Simulation summary

Compound & Symmetry & Method & Result \\
\hline
LaGaSe$_{2}$ & Pm & r²SCAN+rVV10 & band gap pressure coefficient -17.7 meV/GPa; calculated derivative of the band gap with respect to ln V 1.15 eV; calculated volume deformation potential of the minimum direct band gap 0.51 eV; K 64.8 GPa \\
Ca$_{6}$Cu$_{3}$N$_{5}$ & P4$_{2}$mc & r2SCAN & band gap pressure coefficient 7.6 meV/GPa; calculated derivative of the band gap with respect to ln V -0.61 eV; calculated volume deformation potential of the minimum direct band gap -1.91 eV; K 80.0 GPa \\
Ca$_{3}$TeSe$_{2}$ & Immm & r²SCAN+rVV10 & band gap pressure coefficient -55.8 meV/GPa; calculated derivative of the band gap with respect to ln V 2.73 eV; calculated volume deformation potential of the minimum direct band gap 1.68 eV; K 48.8 GPa \\
BaRh$_{2}$F$_{12}$ & P$\bar{1}$ & r²SCAN+rVV10 & band gap pressure coefficient -21.7 meV/GPa; calculated derivative of the band gap with respect to ln V 0.62 eV; calculated volume deformation potential of the minimum direct band gap 0.71 eV; logarithmic volume derivative of the magnetic moment 0.04; K 28.5 GPa \\